DFT results

Li4Cr3FeO8 in C2 by PBE+U (remark: another spin order may be lower) => magnetic moment 2.00 μB/formula unit
Bi2SnS5 in P21/m by DFT (r2SCAN) => magnetic moment 0.00 μB/formula unit
cubic Ru5Ni3 in Im-3m by DFT (r2SCAN) (remark: another spin order may be lower) => magnetic moment 2.08 μB/formula unit
BaPd2Al2 in P4/nmm by DFT (r2SCAN) => magnetic moment 0.00 μB/formula unit
C15 UOs2 by DFT-PBE => magnetic moment 1.6 μB/formula unit
orthorhombic niobium monoselenide in Pmc21 by r²SCAN+rVV10 => magnetic moment 0.00 μB/formula unit
monoclinic TaTiVHfS8 in P2/m by rev-vdW-DF2 (remark: another spin order may be lower) => magnetic moment 1.49 μB/formula unit
monoclinic Zr(TeO3)2 in P21 by DFT (r2SCAN) => magnetic moment 0.00 μB/formula unit
monoclinic IrCoAl2 in P21 by hybrid DFT (HSE06) (remark: another spin order may be lower) => magnetic moment 2.0 μB/formula unit
orthorhombic Ni2FeS3 in Pmmn by DFT (r2SCAN) => magnetic moment 0.00 μB/formula unit
B2 ScIr in Pm-3m by DFT (r2SCAN) => magnetic moment 0.00 μB/formula unit
trigonal CoRhAlGe2 in P3m1 by DFT (r2SCAN) => magnetic moment 0.00 μB/formula unit
monoclinic InMoO4 in P2/c by r²SCAN+rVV10 => magnetic moment 0.00 μB/formula unit
monoclinic Tl3InV2Cl9 in C2/m by r²SCAN+U+rVV10 => magnetic moment 0.00 μB/formula unit
Sc5Zr3In4N4 in P3m1 by DFT (r2SCAN) => magnetic moment 0.00 μB/formula unit
hexagonal ThIrAlH2 in P63/mmc by DFT (r2SCAN) => magnetic moment 0.42 μB/formula unit